At the MACE-MPA-0 (machine-learned potential) level, CoNiGa2 in P4/mmm (P4/mmm order with 33% unlike pairs) (remark: doubtful: it relaxed to a cell whose proportions differ from the given one's by over 8%) shows an energy relative to the P4/mmm order with 11% unlike pairs of 2.161 meV/atom.